Task: estimate the r2SCAN result for a neutral Ge vacancy in ThGe2 (Cmcm) (site 4c at 0 0.75 0.25, Ge-rich).
Answer: defect formation energy without geometry optimisation 1.62 eV

Task: estimate the r2SCAN result for the neutral point defect V_Ge in Mn3GeC (I4/mcm, tetragonal) (Ge-rich regime).
Answer: defect formation energy without geometry optimisation 2.08 eV and change in total magnetization 1.4 Bohr magnetons

Task: estimate the r2SCAN result for a neutral Gd vacancy in Gd3Y5O12 (P1) (site 1a at 0.03 0.75 0.22, Gd-rich).
Answer: defect formation energy without geometry optimisation 15.07 eV and change in total magnetization 6 Bohr magnetons

Task: estimate the r2SCAN result for the neutral point defect V_F in CsBC3ClF9 (P213, cubic) (12b site (0.01, 0.74, 0.95), under F-rich conditions).
Answer: defect formation energy without geometry optimisation 4.52 eV and change in total magnetization 1 Bohr magnetons

Task: estimate the r2SCAN result for the neutral point defect V_Mo in A15 Mo3Ge (Mo-rich regime).
Answer: defect formation energy without geometry optimisation 2.31 eV and change in total magnetization 0.0 Bohr magnetons

Q: What does r2SCAN give for a neutral C vacancy in V6CS2 (C2/m) (C-rich)?
A: The defect formation energy without geometry optimisation is 2.20 eV and the change in total magnetization is 0.0 Bohr magnetons.

Q: What does r2SCAN give for the neutral point defect V_C in NdRh2B2C (I4/mmm, tetragonal) (C-rich regime)?
A: The defect formation energy without geometry optimisation is 0.60 eV and the change in total magnetic moment excluding 4f moments is 0.0 Bohr magnetons.

Q: What does r2SCAN give for the neutral point defect V_Ba in BaNi2Si2 (Cmcm, orthorhombic) (Ba-rich regime)?
A: The defect formation energy without geometry optimisation is 3.73 eV and the change in total magnetization is 0.0 Bohr magnetons.

Q: What does r2SCAN give for the neutral point defect V_W in HoWB4 (Pbam, orthorhombic) (W-rich regime)?
A: The defect formation energy without geometry optimisation is 3.85 eV and the change in total magnetic moment excluding 4f moments is 0.0 Bohr magnetons.

Q: What does r2SCAN give for the neutral point defect V_Ba in Ba3Nb5O15 (P4/mbm, tetragonal) (2a site (0, 0, 0), Ba-rich conditions)?
A: The defect formation energy without geometry optimisation is 5.41 eV and the change in total magnetization is 0.0 Bohr magnetons.

Q: What does r2SCAN+rVV10 give for the neutral point defect Va_Te in VTe2 (C2/m, monoclinic) (Te-rich regime)?
A: The defect formation energy without geometry optimisation is 2.21 eV.

Q: What does r2SCAN+rVV10 give for the neutral point defect V_O in ScOBr (Pmmn, orthorhombic) (O-rich regime)?
A: The defect formation energy without geometry optimisation is 7.05 eV and the change in total magnetization is 0.0 Bohr magnetons.